First-principles data

In2Pr2BaO7 (space group P4_2/mnm) by r2SCAN meta-GGA -> K_0 139 GPa
MnTi2Hf (space group Immm) by r2SCAN meta-GGA -> K_0 140 GPa